First-principles data

formula  symmetry  theory  result
C7H7BrN2O  P-1  r²SCAN+rVV10  convex hull distance ΔE_hull 216 meV per atom; atomization energy per atom 4.89 eV per atom; ρ_calc 1.93 g/cm³
CsMnAmSe3  Cmcm  r²SCAN+rVV10  convex hull distance ΔE_hull 19 meV per atom; atomization energy per atom 4.01 eV per atom; ρ_calc 5.91 g/cm³; DFT+SOC formation energy -1.530 eV per atom